Computed values

We ran GGA-PBEsol on RuPt2Al4 (space group C2/m) and found that its unit cell volume (Z = 2) is 210.0 Å³.
We ran LDA on CuCd2AlTe4 (space group I-42m) and found that its unit cell volume is 472.5 Å³ and its number of formula units Z is 2.
We ran r²SCAN on Ca3In (space group P63/mmc) and found that its unit cell volume (Z = 2) is 272.7 Å³ and its volume per atom is 34.09 Å³.
When ZnTiH6 (space group R-3m) is calculated with r²SCAN, the unit cell volume (hexagonal axes) is 154.4 Å³ and the number of atoms in the cell is 24.
When GePtO4 (space group I41md) is calculated with HSEsol, the unit cell volume (24 atoms) is 235.1 Å³.
We ran r2SCAN+U on Na4NiOF4 (space group P4/nmm) and found that its unit cell volume (20 atoms) is 224.8 Å³.
When AlGa3N4 (space group Pm-3m) is calculated with PET-OMAD-S (machine-learned potential), the unit cell volume is 73.30 Å³ and the number of formula units Z is 1.
When BaCaTi2O6 (space group Pmm2) is calculated with MACE-MPA-0 (machine-learned potential), the unit cell volume is 131.6 Å³, the number of atoms in the cell is 10 and the volume per atom is 13.16 Å³.
We ran PBE0 on GdRh (space group Pm-3m) and found that its unit cell volume is 41.46 Å³, its number of formula units Z is 1 and its volume per atom is 20.73 Å³.
We ran r²SCAN on CrMnOsAl (space group F-43m) and found that its unit cell volume is 218.6 Å³, its number of atoms in the cell is 16 and its volume per atom is 13.66 Å³.
When HgSnCl3 (space group C2/m) is calculated with r2SCAN+rVV10, the unit cell volume (20 atoms) is 539.0 Å³.
We ran vdW-DF3-opt2 on K3Ag3P2 (space group R-3m) and found that its unit cell volume (hexagonal axes, 24 atoms) is 621.0 Å³.
When ZrMg5 (space group P2/m) is calculated with MACE-MPA-0 (machine-learned potential), the unit cell volume is 134.3 Å³, the number of atoms in the cell is 6 and the volume per atom is 22.39 Å³.
When Bi2SnS5 (space group P21/m) is calculated with r²SCAN, the unit cell volume is 453.1 Å³ and the number of atoms in the cell is 16.
When Ca2Rh2Ge (space group Fdd2) is calculated with r²SCAN, the unit cell volume (Z = 8) is 835.2 Å³ and the volume per atom is 20.88 Å³.
We ran PET-MAD-S 1.6 (machine-learned potential) on silver thioaluminate (space group P42/m) and found that its unit cell volume is 219.5 Å³ and its number of atoms in the cell is 8.